Q: What does r2SCAN give for Rh2SbSi [P21/m]?
A: The Rh 4d partial density of states at the Fermi level per eV per Rh atom is 0.17, the Si 3p partial density of states at the Fermi level per eV per Si atom is 0.11, the Sb 5s partial density of states at the Fermi level per eV per Sb atom is 0.033 and the Sb 5p partial density of states at the Fermi level per eV per Sb atom is 0.15.

Q: What does r²SCAN+U give for Cl6K2LiV [Fm-3m]?
A: The formation energy is -1.92 eV per atom.

Task: estimate the r2SCAN result for HfPd6Sn [P4/mmm].
Answer: absorption cross section per unit volume of a small sphere in water from 400 to 700 nm 11 μm²/μm³ and absorption cross section per unit volume of a small sphere in water from 700 to 1350 nm 2.9 μm²/μm³

Task: estimate the the Boltzmann equation for a metal (r²SCAN, scaled by Ziman's formula, with PBEsol's spin-orbit correction) result for H6La2Th [I4/mmm].
Answer: phonon contribution to the resistivity at 77 K from Ziman's formula with the r2SCAN functional and any spin-orbit coupling (SOC) correction 2.72 μΩ-cm

Q: What does r²SCAN+U give for Fe4MgO8Zn [R3m]?
A: The band gap pressure coefficient is -10.4 meV/GPa, the theoretical volumetric deformation potential of the energy gap is 1.90 eV, the theoretical direct band gap deformation potential ∂E_g,dir/∂ln V is -0.43 eV, the d ln μ/d ln V of the magnetic moment μ is 0.08 and the bulk modulus B is 183 GPa.

Q: What does PBEsol give for Ga2In2N3Sb [R3m] (at a pressure of 8 GPa)?
A: The lowest zone-centre optic mode frequency (negative when imaginary) is 26.35 cm⁻¹.

Task: estimate the GW (G0W0 from r²SCAN) result for BaBiO6ScSr [R3].
Answer: theoretical band gap 4.15 eV

Q: What does r²SCAN+rVV10 give for P21/m Nb2Se3(10-1)/F-43m TiNiSn(110)?
A: The minimum interfacial distance is 2.29 angstrom and the interfacial dipole energy is 0.60 eV.

Q: What does r²SCAN+rVV10 give for C23H32O6 [P1]?
A: The atomic volume is 7.9 Å³ per atom.

Task: estimate the r²SCAN+rVV10+SOC result for the (101) surface plane of HfMoN [P4/nmm] (t_film = 8.8 Å).
Answer: work function Φ 4.38 eV

Task: estimate the HSE06 result for Ag2NpO10P2 [C2/m].
Answer: magnitude of the largest Np magnetic moment within atomic spheres 0.80 Bohr magnetons, magnitude of the largest Ag magnetic moment within atomic spheres 0.54 Bohr magnetons and magnitude of the largest O magnetic moment within atomic spheres 0.18 Bohr magnetons

Task: estimate the r2SCAN result for Ni5GeB2 [I4/mcm].
Answer: worst-axis ρ_0λ 17.7 ×10⁻¹⁶ Ω m²

Task: estimate the r²SCAN and r²SCAN+rVV10 result for CdCsDySe3 [Cmcm].
Answer: high-frequency dielectric constant ε_∞ 5.13, vibrational part of the static dielectric constant 6.27, index of refraction 2.26, birefringence Δn 0.325, R (below E_g) 0.150 and electronic polarisability 25.6 Å³ per formula unit

Q: What does r2SCAN give for YAlIrO6 [P-31c] (at 300 K)?
A: The intragrain lattice thermal conductivity along a for a grain size of 100 nm is 6.1 W/(m K), the lattice thermal conductivity along the b axis within a single 100 nm grain is 6.1 W/(m K) and the phonon thermal conductivity in the c direction inside one 100 nm grain is 4.5 W/(m K).

Task: estimate the optB88-vdW result for a neutral Mn vacancy (site 1 of 2) in Mn3Rb2Se4 [Ibam] (relative to the pure elements, supercell of 36 atoms) (remark: not the ground state; doubtful: it includes the strain energy of another functional's geometry).
Answer: E_f 0.82 eV

Q: What does r2SCAN give for ScAl2Ge2 [P-3m1]?
A: The bulk modulus is 81 GPa.

Q: What does r²SCAN+U+rVV10 give for I6MgV [R-3m]?
A: The magnetic moment is 0.00 μ_B/atom.

Task: estimate the r2SCAN result for AlCu2Pt3 [Cmmm] (remark: metallic, and in good metals electrons carry most of the heat).
Answer: B/G 2.92, longitudinal wave speed c_L 4.54 km s⁻¹, transverse acoustic velocity 2.20 km s⁻¹, average sound velocity 2.47 km s⁻¹, θ_D 308 K and minimal lattice thermal conductivity (k_min) 0.87 W/(m K)

Task: estimate the r²SCAN+U result for Cl3FPu2 [C2/m].
Answer: mean Bader charge on plutonium atoms 1.58 e, mean Bader charge on chlorine atoms -0.77 e and mean Bader charge on fluorine atoms -0.85 e

Q: What does r²SCAN+rVV10 give for TlCu(SO4)(OH) [P21/m]?
A: The phonon free energy at 50 K is 102 meV per atom, the phonon free energy at 100 K is 99 meV per atom, the phonon free energy at 200 K is 86 meV per atom, the phonon free energy at 298 K is 65 meV per atom, the phonon free energy at 600 K is -28 meV per atom and the phonon free energy at 1000 K is -202 meV per atom.

Q: What does r2SCAN give for In2SeS2 [I41md] (remark: signs depend on the cell's orientation)?
A: The second-order nonlinear coefficient d33 is 9.77 pm/V and the second-order nonlinear coefficient d31 is -1.54 pm/V.

Task: estimate the HSE06 result for GeScSe3 [Cmc21].
Answer: theoretical band gap 0.00 eV

Task: estimate the HSE06 + spin-orbit coupling result for CdCu2O4 [I41/a].
Answer: Seebeck coefficient S of the undoped material at 900 K -602 μV K⁻¹

Task: estimate the PBEsol result for the (010) surface plane of HgTe3Zn2 [Imm2] (t_film = 13.2 Å).
Answer: surface energy per unit area 0.32 J m-2